Simulation summary

| Formula | Symmetry | Functional | Result |
|---|---|---|---|
| triclinic Pt5Ge | #2 | N12 | conventional cell volume 90.84 Å³; number of atoms in the cell 6 |
| Na2MgCl4 | Pbam | r2SCAN | unit cell volume (14 atoms) 310.7 Å³ |
| D022 TiAl3 | #139 | LDA | volume of the conventional unit cell (8 atoms) 121.2 Å³ |
| trigonal LiNiSn2 | #164 | MACE-MPA-0 (machine-learned potential) | unit-cell volume (4 atoms) 81.89 Å³; volume per atom 20.47 Å³ |
| LaIr2In9 | P6/mmm | r2SCAN | unit-cell volume (12 atoms) 287.5 Å³ |
| hexagonal CaReCN | #186 | PBE | cell volume V 92.32 Å³; number of atoms in the cell 8 |
| Sc2Au2Cd3 | C2/m | r2SCAN | unit cell volume (14 atoms) 288.7 Å³; volume per atom 20.62 Å³ |
| cubic MgCd3S4 | #215 | r2SCAN | unit cell volume (8 atoms) 197.4 Å³ |
| spinel ZnMn2O4 | - | r²SCAN+rVV10 | volume of the unit cell (Z = 4) 297.9 Å³; volume per atom 10.64 Å³ |
| rhombohedral RbScO2 | #166 | r2SCAN | unit cell volume (hexagonal axes) 175.8 Å³; number of formula units Z 3 |
| tetragonal Cs5VP2Br2 | #131 | r2SCAN | cell volume (20 atoms) 780.0 Å³ |
| cubic CaCNi3 | #221 | LDA | volume of the unit cell (Z = 1) 57.49 Å³ |
| trigonal InGe2SbTe5 | #156 | rev-vdW-DF2 | volume of the unit cell (Z = 1) 266.5 Å³ |
| Ti2HfCN2 | I4/mmm | r2SCAN | cell volume 126.7 Å³; number of atoms in the cell 12; volume per atom 10.56 Å³ |
| tetragonal W3Ge | #123 | PBEsol | conventional cell volume (Z = 1) 61.25 Å³; volume per atom 15.31 Å³ |
| ferroelectric LiTaO3 | - | PBE | unit-cell volume (hexagonal axes) 326.4 Å³; number of atoms in the cell 30; volume per atom 10.88 Å³ |
| Nb8Ni3Ru | C2/m | PBEsol | cell volume V (Z = 2) 369.9 Å³ |
| monoclinic La2AlN3 | #15 | r2SCAN | cell volume V (Z = 8) 735.4 Å³; volume per atom 15.32 Å³ |
| hexagonal TaSi2C3 | #186 | LDA | conventional cell volume (12 atoms) 136.1 Å³; volume per atom 11.34 Å³ |
| orthorhombic Zr2TaC3 | #71 | PBE | unit cell volume (12 atoms) 148.1 Å³ |
| hexagonal CaRhP | #194 | MS-B86bl | cell volume (6 atoms) 119.7 Å³ |
| trigonal K3As2Br9 | #164 | r²SCAN+rVV10 | cell volume (Z = 1) 441.6 Å³; volume per atom 31.54 Å³ |
| triclinic C12H16Cl2AuN4O2 | #2 | rVV10 | volume of the unit cell 371.2 Å³; number of formula units Z 1 |
| orthorhombic Zr2NbN3 | #71 | PBE | volume of the unit cell (Z = 2) 140.1 Å³ |